Computed values

When Nd on Sr's site in SrNiF6 (space group R-3m) (in the growth that favours it most) is calculated with r²SCAN with HSE06 band edges (remark: further charges may be stable), the formation energy with Fermi level in mid gap is -0.05 eV. When Se on Br's site in NdBi2O4Br (space group P4/mmm) (in the growth that favours it most) is calculated with r²SCAN with HSE06 band edges, the formation energy with Fermi level in mid gap is 0.62 eV.